First-principles data

Calculations on PrGa2Al2 [I4/mmm] with r2SCAN yield a bulk modulus of 81 GPa.
With r2SCAN, we obtain for Na3Zn2SbO6 [#12] an energy of formation of -1.8 eV per atom.